* chromium tin oxide (Cr<sub>3</sub>SnO<sub>8</sub>) (C2/m): DFT-PBEsol (remark: another spin order may be lower) total magnetization 6.0 μB per formula unit
* GeMoO2(PO4) (P21/c): r2SCAN+U+rVV10 total magnetization 0.00 μB per formula unit
* V<sub>2</sub>Pd<sub>5</sub>Pt intermetallic (I4/mmm): SCAN (remark: another spin order may be lower) total magnetization 2.52 μB per formula unit
* M'-gadolinium tantalate: DFT-r2SCAN (remark: other calculations of this phase find no net moment) total magnetization 7.00 μB per formula unit
* manganese iridium oxide (MnIr<sub>3</sub>O<sub>8</sub>) (R-3m): MS-B86bl (remark: another spin order may be lower) total magnetization 2.23 μB per formula unit
* molybdenum vanadium oxide (MoV<sub>3</sub>O<sub>8</sub>) (C2/m): rev-vdW-DF2 (remark: another spin order may be lower) total magnetization 4.61 μB per formula unit
* indium gallium aluminum oxide (InGa<sub>2</sub>AlO<sub>6</sub>) (P2<sub>1</sub>/c): DFT-r2SCAN total magnetization 0.00 μB per formula unit
* vanadium(III) oxybromide (VOBr) (Pmmn): r2SCAN+U+rVV10 total magnetization 0.00 μB per formula unit
* barium copper sulfide (BaCu<sub>4</sub>S<sub>3</sub>) (Cmcm): r2SCAN+rVV10 total magnetization 0.00 μB per formula unit
* Ba3Al10TiO20 (C2/m): DFT-r2SCAN total magnetization 0.00 μB per formula unit
* lanthanum manganese aluminum carbide (LaMn<sub>2</sub>Al<sub>2</sub>C) (P4/mmm): PBEsol+SOC (remark: doubtful: the result may owe much to the strain of another method's geometry; other calculations of this phase find no net moment) total magnetization 1.9 μB per formula unit
* Ni7Cu3 (R-3m): DFT-r2SCAN (remark: the magnetic order is undecided) total magnetization 0.00 μB per formula unit
* sodium lithium iron nitride (Na<sub>2</sub>LiFeN<sub>2</sub>) (Ibam): r2SCAN+rVV10 total magnetization 0.00 μB per formula unit
* La2Sc5Zr3C2N8 (Cm): DFT-r2SCAN total magnetization 0.00 μB per formula unit
* PaB<sub>2</sub>C (I4<sub>1</sub>/amd): DFT-r2SCAN total magnetization 0.00 μB per formula unit
* rhodium tin boride (Rh<sub>6</sub>Sn<sub>4</sub>B) (P-6m2): DFT-r2SCAN total magnetization 0.00 μB per formula unit